DFT results

PET-OMAD-S (machine-learned potential) gives Cu3In in Pm-3m a lowest optical phonon at the zone centre (negative if imaginary) of 114.3 cm⁻¹, a mean linear thermal expansion coefficient at 300 K of 18.77 10⁻⁶/K, a mean Grüneisen parameter at 300 K of 2.235, a heat capacity at constant pressure at 300 K of 99.92 J/(mol K) and an entropy at 298.15 K of 155.00 J/(mol K).
r2SCAN gives FeNiP6 in C2/m an energy above hull of 0.0 meV/atom, a cohesive energy of 4.11 eV/atom, a states at Fermi level of 0.04 per eV per atom, an unenhanced Sommerfeld coefficient of 0.72 mJ/(mol K²) and a density of 4.32 g/cm³.
r2SCAN gives Sc8InS4 in I4/m an energy above hull of 81 meV/atom, a cohesive energy of 4.92 eV/atom, a states at Fermi level of 0.38 per eV per atom, an unenhanced Sommerfeld coefficient of 11.8 mJ/(mol K²) and a density of 3.72 g/cm³.
r²SCAN+rVV10 gives In3P in R-3m an energy above hull of 77 meV/atom, a cohesive energy of 2.97 eV/atom, a states at Fermi level of 0.27 per eV per atom, an unenhanced Sommerfeld coefficient of 2.56 mJ/(mol K²) and a density of 6.46 g/cm³.
r2SCAN gives Zr8ON2 in C2/m an energy above hull of 10 meV/atom, a cohesive energy of 6.57 eV/atom, a states at Fermi level of 0.58 per eV per atom, an unenhanced Sommerfeld coefficient of 15.1 mJ/(mol K²) and a density of 6.66 g/cm³.
r2SCAN gives ThMn12 in I-4m2 an energy above hull of 19 meV/atom, a cohesive energy of 3.43 eV/atom, a states at Fermi level of 0.68 per eV per atom, an unenhanced Sommerfeld coefficient of 20.9 mJ/(mol K²), a density of 7.00 g/cm³ and a formation energy with spin-orbit coupling of 0.002 eV/atom.
r2SCAN predicts that Sr2ScPd4Sn3 in P-4m2 has an energy above hull of 48 meV/atom, a cohesive energy of 4.17 eV/atom, a states at Fermi level of 0.46 per eV per atom, an unenhanced Sommerfeld coefficient of 10.7 mJ/(mol K²), a density of 7.18 g/cm³ and a formation energy with spin-orbit coupling of -0.788 eV/atom.
r2SCAN predicts that TlIO3 (thallium(I) iodate) in R3m has an isochoric heat capacity (50 K) of 50.0 J/(mol K), an isochoric heat capacity (100 K) of 71.5 J/(mol K), an isochoric heat capacity (200 K) of 92.5 J/(mol K), an isochoric heat capacity (298 K) of 103.5 J/(mol K), an isochoric heat capacity (600 K) of 117.5 J/(mol K) and an isochoric heat capacity (1000 K) of 122.0 J/(mol K).